Within LDA, NbNi [#123] is found to have a volume of the conventional unit cell of 27.26 Å³, a number of atoms in the cell of 2 and a volume per atom of 13.63 Å³.
Within r²SCAN, Dy2Mn2BeB7 [#26] is found to have a cell volume (24 atoms) of 239.5 Å³.
Within r²SCAN+rVV10, Sc4BiSb3 [#139] is found to have a unit cell volume of 408.8 Å³ and a number of formula units Z of 2.
Within GGA-PBE, hexagonal-diamond Ge is found to have a conventional cell volume (4 atoms) of 95.25 Å³.
Within r²SCAN, GaSb is found to have a unit cell volume of 231.1 Å³ and a number of formula units Z of 4.
Within PET-OMAD-S (machine-learned potential), Ga3AlNAs3 [Pmm2] is found to have a conventional cell volume of 152.2 Å³, a number of atoms in the cell of 8 and a volume per atom of 19.02 Å³.
Within GGA-PBE, CaZn3Se4 [#38] is found to have a cell volume V of 442.9 Å³ and a number of formula units Z of 2.
Within GGA-PBEsol, Ca2RuAgO6 [#146] is found to have a cell volume V (hexagonal axes, 30 atoms) of 374.1 Å³.
zircon-type CaCrO4 was studied in GGA-PBE, where its conventional cell volume equals 339.2 Å³, its number of atoms in the cell equals 24 and its volume per atom equals 14.13 Å³.
NbV2O6 [#1] was studied in r²SCAN, where its volume of the conventional unit cell (Z = 1) equals 102.4 Å³.
MnHg2Pb2 [Fmmm] was studied in GGA-PBEsol, where its volume of the conventional unit cell equals 504.0 Å³ and its number of atoms in the cell equals 20.
Within SOGGA11, NbNi3 [#166] is found to have a volume of the unit cell (hexagonal axes) of 466.7 Å³ and a number of formula units Z of 9.
Within GGA-PBE, ordered Ge0.5Si0.5O2 [#14] is found to have a volume of the unit cell (12 atoms) of 106.4 Å³.
monoclinic In2Ge2O7 was studied in r²SCAN+rVV10, where its cell volume equals 282.9 Å³, its number of atoms in the cell equals 22 and its volume per atom equals 12.86 Å³.
Co2HfV [#123] was studied in rev-vdW-DF2, where its unit cell volume (4 atoms) equals 54.75 Å³ and its volume per atom equals 13.69 Å³.
Within GGA-PBEsol, CuAgInSn [#156] is found to have a unit cell volume of 82.95 Å³ and a number of atoms in the cell of 4.